First-principles data

Bi1 Ga2 La1 O6 [R3]
functional: HSE
minimum optical phonon frequency ω_min at the Γ point (imaginary modes negative): 85.16 cm⁻¹